According to r2SCAN+rVV10, C6H11NO [C2/c, No. 15] has a N quadrupolar coupling magnitude of 3.44 MHz and a highest-frequency N NQR line of 2.95 MHz.